DFT-r2SCAN gives Ag14AlSn (Amm2, no. 38) an energy above hull of 34 meV/atom, a cohesive energy of 2.92 eV/atom, a states at Fermi level of 0.25 per eV per atom, an unenhanced Sommerfeld coefficient of 9.3 mJ/(mol K²), a density of 9.78 g/cm³ and a formation energy with spin-orbit coupling of 0.014 eV/atom.
r2SCAN+rVV10 predicts that In3Zr3TiSe8 (R-3m) has an energy above hull of 68 meV/atom, a cohesive energy of 4.64 eV/atom, a states at Fermi level of 0.39 per eV per atom, an unenhanced Sommerfeld coefficient of 13.8 mJ/(mol K²) and a density of 5.67 g/cm³.
DFT-r2SCAN gives BNi (P2_12_12_1, no. 19) an energy above hull of 108 meV/atom, a cohesive energy of 5.56 eV/atom, a states at Fermi level of 0.42 per eV per atom, an unenhanced Sommerfeld coefficient of 1.96 mJ/(mol K²) and a density of 7.35 g/cm³. When BNi (CrB type, Cmcm) is measured, the density is 7.13 g/cm³.
DFT-r2SCAN predicts that Ir6Sc5Y (Cmmm, no. 65) has an energy above hull of 30 meV/atom, a cohesive energy of 6.63 eV/atom, a states at Fermi level of 0.27 per eV per atom, an unenhanced Sommerfeld coefficient of 7.6 mJ/(mol K²), a density of 11.84 g/cm³ and a formation energy with spin-orbit coupling of -1.029 eV/atom.
DFT-r2SCAN predicts that GaIn2Mg6 (C2/m, no. 12) has an energy above hull of 83 meV/atom, a cohesive energy of 2.05 eV/atom, a states at Fermi level of 0.39 per eV per atom, an unenhanced Sommerfeld coefficient of 8.28 mJ/(mol K²) and a density of 3.74 g/cm³.
r2SCAN+rVV10 predicts that SrScBi3 (Pbcm) has an energy above hull of 91 meV/atom, a cohesive energy of 3.45 eV/atom, a states at Fermi level of 0.43 per eV per atom, an unenhanced Sommerfeld coefficient of 5.05 mJ/(mol K²), a density of 8.01 g/cm³ and a formation energy with spin-orbit coupling of -0.687 eV/atom.
DFT-r2SCAN gives AuBaIn3 (I4mm, no. 107) an energy above hull of 0.0 meV/atom, a cohesive energy of 3.15 eV/atom, a states at Fermi level of 0.39 per eV per atom, an unenhanced Sommerfeld coefficient of 4.55 mJ/(mol K²), a density of 8.09 g/cm³ and a formation energy with spin-orbit coupling of -0.625 eV/atom.
DFT-r2SCAN gives C2CrGa2V3 (P3m1, no. 156) an energy above hull of 27 meV/atom, a cohesive energy of 5.26 eV/atom, a states at Fermi level of 0.57 per eV per atom, an unenhanced Sommerfeld coefficient of 10.72 mJ/(mol K²) and a density of 6.52 g/cm³.